crystal & space group & theory & remark & result \\
\hline
monoclinic Br$_6$ReTl$_2$ & C2/m & r2SCAN+rVV10 & not the ground state & unit cell volume 545.9 Å³; number of atoms in the cell 18 \\
orthorhombic BeNi$_2$Re$_2$Si & Cmcm & DFT-r2SCAN & - & unit-cell volume (24 atoms) 267.1 Å³ \\
hexagonal Ir$_3$Ru$_3$V$_2$ & P-6m2 & DFT-r2SCAN & - & cell volume V 108.8 Å³; number of atoms in the cell 8 \\
YTiSi3 & P63/mmc & DFT-r2SCAN & - & unit cell volume 180.6 Å³; number of atoms in the cell 10 \\
rhombohedral Al$_4$Bi$_3$In$_3$P$_4$ & R3m & PET-OMat-S (machine-learned potential) & - & unit cell volume (hexagonal axes, 42 atoms) 1141 Å³ \\
orthorhombic CuNi$_3$ & Imm2 & PET-OMat-S (machine-learned potential) & - & volume of the unit cell (Z = 2) 87.99 Å³ \\
tetragonal Cu$_2$MgY$_2$ & P4/mbm & PET-OMat-S (machine-learned potential) & - & volume of the unit cell (Z = 2) 216.2 Å³ \\
rhombohedral Hg$_2$STe$_4$Zn$_3$ & R3m & vdW-DF3-opt2 & - & conventional cell volume (hexagonal axes) 885.9 Å³; number of formula units Z 3; volume per atom 29.53 Å³ \\
Ta8NbWC10 & P2/m & DFT-r2SCAN & - & volume of the conventional unit cell (20 atoms) 221.6 Å³ \\
Gd2Pd4PtHg & Cmmm & DFT-r2SCAN & - & unit-cell volume (16 atoms) 291.4 Å³ \\
monoclinic Am$_2$O$_8$Ti$_3$ & C2/m & r2SCAN+U & - & volume of the conventional unit cell (Z = 2) 339.6 Å³ \\
tetragonal FeO$_6$Sr$_2$Ta & P4/mmm & DFT-PBEsol & - & volume of the conventional unit cell 123.1 Å³; number of formula units Z 1 \\
rhombohedral Hg$_3$Pb$_2$SSe$_4$ & R3m & DFT (LDA) & doubtful: the cells may differ in a second way, such as a distortion that only some of them made, so their differences needn't come from the stated change & unit cell volume (hexagonal axes, 30 atoms) 851.9 Å³ \\
BaSnGe & P2/c & DFT-r2SCAN & - & unit cell volume 383.9 Å³; number of atoms in the cell 12; volume per atom 31.99 Å³ \\
monoclinic Au$_2$Sn$_4$Sr$_3$ & C2/m & DFT-r2SCAN & - & unit-cell volume (18 atoms) 518.2 Å³; volume per atom 28.79 Å³ \\
cristobalite-like GeSe$_2$ & I-42d & DFT-PBEsol & - & cell volume V 320.0 Å³; number of formula units Z 4 \\